Computed values

Task: estimate the HSE06 result for K2CdGe2O6 in C222_1, No. 20.
Answer: calculated direct band gap 4.22 eV and calculated E_g (with SOC) 4.22 eV

Q: What does r²SCAN give for Co4CuSe8 in F-43m, No. 216?
A: The mean density of states in a window of roughly ±0.4 eV centred on E_F is 0.506 states/eV per atom.